[DFT (LDA)] Pt2Fe7 (space group P-31m, #162) (remark: doubtful: it includes the strain energy of another functional's geometry): E_form = 0.16 eV per atom
[DFT-r2SCAN] RbPtO2 (space group Cmcm): elastic constant C44 = 12.5 GPa, elastic constant C55 = 5.0 GPa, elastic constant C66 = 6.8 GPa
[DFT-r2SCAN] double perovskite Sr2YIrO6 (space group Fm-3m, #225): elastic constant C11 = 321 GPa, elastic constant C12 = 72.0 GPa, elastic constant C44 = 36.2 GPa
[r2SCAN+rVV10 with HSE06 band edges] C9H5N3 (space group P21/c, #14), S atom occupying a N lattice site, site 4e at 0.38 0.67 0.72: zero-phonon line (ZPL) for electron capture at q = +1 = 1.99 eV, structural relaxation energy after a defect of charge +1 captures an electron = 0.25 eV, mean phonon energy of the q → q − 1 electron-capture transition with q = +1 = 119 meV, peak emission energy Eem for electron capture at charge +1 (if radiative) = 1.74 eV, emission FWHM at 300 K for electron capture in charge state +1 = 0.41 eV
[r2SCAN+rVV10] ottemannite Sn2S3 (space group Pnma, #62): average on-site force constant of Sn = 126 N/m, average on-site force constant of S = 113 N/m
[DFT-r2SCAN] Ba2Ag2ZnO2Se2 (space group I4/mmm, #139): average QTAIM atomic volume of Ag = 19.5 Å3, average QTAIM atomic volume of Ba = 23.6 Å3, average QTAIM atomic volume of Zn = 11.5 Å3, average QTAIM atomic volume of O = 13.9 Å3, average QTAIM atomic volume of Se = 27.8 Å3
[r2SCAN+U] CaMg30VO32 (space group P4/mmm), at 300 K: phonon frequency below which 50% of the heat is carried = 97 cm^-1, phonon frequency below which 90% of the heat is carried = 244 cm^-1
[DFT-r2SCAN] Y2Mn3CoGa4 (space group P-4m2, #115) (remark: not the ground state): net spin moment = 1.18 μB per atom
[r2SCAN+rVV10] Cs4Sb2O5 (space group Cm): electron effective mass m* = 1.30 m_0
[r2SCAN + SOC] Cs4PbO3 (space group P21, #4): electronic band gap at the r2SCAN+SOC level = 2.35 eV
[r2SCAN+rVV10] Tl2CuAuCl6 (space group I4/mmm, #139): n(Tl 6s) per atom summed over filled states = 2.0, occupied Tl 6s band centre relative to the VBM = -4.23 eV, n(Tl 6p) per atom summed over filled states = 0.7, n(Cu 3d) per atom summed over filled states = 9.5, occupied Cu 3d band centre relative to the VBM = -2.02 eV, n(Au 5d) per atom summed over filled states = 9.2
[r2SCAN+rVV10] Na3PrNd2Te6 (space group C2/m, #12): hole mass along the b-axis = 0.61 m_0, hole effective mass along a = 0.61 m_0, effective hole mass along the ab-plane normal = 0.99 m_0
[DFT-r2SCAN] BaCu5GaP2 (space group P4/mmm): barium 5d density of states at the Fermi energy per eV per barium atom = 0.27, copper 3d density of states at the Fermi energy per eV per copper atom = 0.10, gallium 4s density of states at the Fermi energy per eV per gallium atom = 0.059, gallium 4p density of states at the Fermi energy per eV per gallium atom = 0.59, phosphorus 3p density of states at the Fermi energy per eV per phosphorus atom = 0.27
[r2SCAN with HSE06 band edges] CdSiAsP (space group I212121, #24), Si vacancy defect, in the growth that favours it most (remark: further charges may be stable): formation energy in the +2 charge state with the Fermi level at the valence band maximum = 1.09 eV, formation energy in the +1 charge state with the Fermi level at the valence band maximum = 1.56 eV, formation energy in the 0 charge state with the Fermi level at the valence band maximum = 2.03 eV, formation energy in the -1 charge state with the Fermi level at the valence band maximum = 3.65 eV, formation energy in the -2 charge state with the Fermi level at the valence band maximum = 4.86 eV, formation energy in the -3 charge state with the Fermi level at the valence band maximum = 6.22 eV
[r2SCAN+rVV10] La6ZnSb2 (space group P-62m, #189), neutral La vacancy defect, site 3g at 0.76 0 0.5, La-rich: defect formation enthalpy ΔHf = 1.74 eV
[PET-OMat-S (machine-learned potential)] Ca2H3Br (space group P-3m1, #164): mean atomic volume = 15.3 Å3/atom
[r2SCAN+rVV10] C18H20Cu2I2N2O4S2 (space group P-1): hole effective mass mh* at 2° from [100] = 4.2 m_0, effective mass of holes at 4° to the b-axis = 34 m_0
[DFT-r2SCAN] Na4CdUO6 (space group C2/m, #12): computed smallest valence-to-conduction band separation at the same k-point = 2.26 eV, computed Eg^SOC = 2.08 eV
[GFN1-xTB (tight binding)] W2Mo2S7Se (space group P3m1, #156), +1.5% biaxial strain in the (0001) plane, other dimensions held (remark: doubtful: it relaxed to a cell whose proportions differ from the given one's by over 8%): min. optical phonon freq. at Γ (imag. as negative) = 13.84 cm^-1
[DFT-PBEsol] CsGaBiH (space group P3m1), (11-20) surface, 11.3 Å film: computed Eg^dir = 1.183 eV
[DFT-r2SCAN] CaRuIrGe2 (space group I-4m2, #119): absorption cross section per particle volume (C_abs/V) for a small sphere immersed in water, 400 to 700 nm = 16 μm²/μm³, absorption cross section per particle volume (C_abs/V) for a small sphere immersed in water, 700 to 1350 nm = 6.6 μm²/μm³
[DFT-r2SCAN] YZnAl2 (space group Cmcm, #63): absorption cross section per particle volume (C_abs/V) for a small sphere immersed in water, 400 to 700 nm = 11 μm²/μm³, absorption cross section per particle volume (C_abs/V) for a small sphere immersed in water, 700 to 1350 nm = 5.1 μm²/μm³
[r2SCAN with HSE06 band edges] CaGeSiO5 (space group C2/c, #15), F atom occupying an O lattice site, site 4e at 0 0.07 0.25, in the growth that favours it most: formation energy in the +1 charge state with the Fermi level at the valence band maximum = -2.31 eV, formation energy in the -1 charge state with the Fermi level at the valence band maximum = 7.09 eV
[HISS] HfSiCSn (space group P3m1, #156), on the lattice of GeSiCSn: min. optical phonon freq. at Γ (imag. as negative) = 98.36 cm^-1
[r2SCAN+rVV10 with HSE06 band edges] MgCl2(0001) [P-3m1] on top of NaInSe2(10-14) [R-3m]: valence band offset (film relative to the substrate) = -3.52 eV, conduction band offset (film relative to the substrate) = 1.70 eV
[r2SCAN+rVV10] YPTeSe3 (space group P-1, #2): single-layer thickness (outermost atoms, center to center) = 5.62 Å, interlayer distance in the bulk crystal = 7.10 Å, shortest interlayer contact distance d_min = 3.68 Å
[r2SCAN+rVV10] C20H14F4O4 (space group P-1): computed smallest valence-to-conduction band separation at the same k-point = 2.20 eV
[r2SCAN+U] ZrVO4(101) slab (space group I41/a, #88), top layer ZrO, then O, from the bulk band edges: surface electron affinity (EA) = 3.36 eV
[DFT-PBEsol] MgCd4S3Se2 (space group R3m, #160): min. optical phonon freq. at Γ (imag. as negative) = 26.13 cm^-1
[DFT-r2SCAN] LaAg2Al2 (space group P4/nmm, #129): principal EFG component Vzz at the La site = 5.48 ×10²¹ V/m², asymmetry parameter η of the La EFG tensor = 0.00, unsigned quadrupole coupling constant (QCC) of La = 27.3 MHz, highest La NQR frequency = 5.84 MHz
[DFT-r2SCAN] HfZrCuAgSn4 (space group Pm), 2 + 2 superlattice: near-Fermi-level density of states (DOS, window half-width ≈ 0.4 eV) = 0.404 states/eV per atom
[DFT-r2SCAN] Cs6TlGaSb4 (space group Cm): incompressibility = 11 GPa